WN [#194] by r2SCAN → unit cell volume 80.86 Å³, number of atoms in the cell 8
WGe2 [#139] by r2SCAN → unit cell volume (6 atoms) 90.30 Å³, volume per atom 15.05 Å³
AgSbNCl [#160] by rev-vdW-DF2 → volume of the unit cell (hexagonal axes, 12 atoms) 223.4 Å³, volume per atom 18.61 Å³
PbAl2ZrO6 [#121] by PBEsol → cell volume V (20 atoms) 206.1 Å³
NiPt15Si8 [#119] by r2SCAN → unit cell volume (Z = 2) 732.5 Å³, volume per atom 15.26 Å³
CaAuCu [Imm2] by PBEsol → unit-cell volume 235.9 Å³, number of atoms in the cell 12
ZrC2 [#191] by LDA → cell volume (3 atoms) 26.97 Å³, volume per atom 8.989 Å³
NiAl3 [#65] by AM05 → unit cell volume 110.9 Å³, number of atoms in the cell 8, volume per atom 13.86 Å³